According to DFT-r2SCAN, YMg2Rh in Cmcm, #63 has a unit-cell volume of 342.1 Å³, a number of atoms in the cell of 16 and a volume per atom of 21.38 Å³.
According to DFT-r2SCAN, Ti4Ta2C5 in C2/m, #12 has a unit-cell volume (Z = 2) of 251.9 Å³.
According to DFT-r2SCAN, Li2CaTiO4 in Pnma, #62 has a unit-cell volume of 373.1 Å³, a number of atoms in the cell of 32 and a volume per atom of 11.66 Å³.
At the DFT (LDA) level, TiMoSi4 in F222, #22 shows a unit-cell volume (Z = 4) of 318.3 Å³.
At the DFT-PBEsol level, WSiO4 in Pnna, #52 shows a unit-cell volume (Z = 4) of 310.1 Å³.
According to GFN1-xTB (tight binding), ordered Sn0.375Ge0.375Si0.25 in P3m1, #156 has a unit-cell volume (8 atoms) of 214.9 Å³ and a volume per atom of 26.86 Å³.
At the DFT-r2SCAN level, Li2Pt in P6/mmm, #191 shows a unit-cell volume (3 atoms) of 39.96 Å³ and a volume per atom of 13.32 Å³.
At the DFT-r2SCAN level, rock-salt ZrN in Fm-3m shows a unit-cell volume (8 atoms) of 96.45 Å³ and a volume per atom of 12.06 Å³.
According to DFT-PBE, Lu2O2(SO4) in I-42m has a unit-cell volume (18 atoms) of 223.4 Å³ and a volume per atom of 12.41 Å³.
At the PET-OMAD-S (machine-learned potential) level, CaSi2 in P4332, #212 shows a unit-cell volume (Z = 4) of 252.8 Å³ and a volume per atom of 21.07 Å³.
According to r²SCAN+rVV10, Cd2ZnS3 in Cmc21, #36 has a unit-cell volume of 550.6 Å³, a number of formula units Z of 4 and a volume per atom of 22.94 Å³.
At the DFT-r2SCAN level, Mo3Te4 in R-3, #148 shows a unit-cell volume (hexagonal axes, Z = 6) of 1110 Å³.
At the PET-OMat-S (machine-learned potential) level, ordered Mg0.5Hg0.5Se0.5Te0.5 in P3m1, #156 shows a unit-cell volume of 257.5 Å³ and a number of atoms in the cell of 8.
At the DFT-PBEsol level, Ce6LuGa in Fm-3m, #225 shows a unit-cell volume of 777.9 Å³, a number of formula units Z of 4 and a volume per atom of 24.31 Å³.
According to optB88-vdW, Pd5PtSn2 in I4/mmm, #139 has a unit-cell volume (Z = 2) of 263.9 Å³ and a volume per atom of 16.49 Å³.
According to DFT-r2SCAN, Nb2Sn in Fmmm has a unit-cell volume of 229.7 Å³ and a number of formula units Z of 4.